Calculated properties

r2SCAN gives Ca2AuN (Cmcm) an Au 5d electron count per atom (filled states) of 9.9, an Au 5d-band center vs. E_F (occupied states) of -4.17 eV, a N 2p electron count per atom (filled states) of 4.8 and a N 2p-band center vs. E_F (occupied states) of -1.26 eV.

PBEsol predicts that LuRhH6 (R-3m) has an orientationally averaged effective hole mass (harmonic average) of 0.197 m_e, a Voigt–Reuss–Hill shear modulus of 50.15 GPa, an isotropic Young's modulus in the Voigt–Reuss–Hill (VRH) scheme of 126.7 GPa, a C11 of 178.9 GPa and a C12 of 49.09 GPa.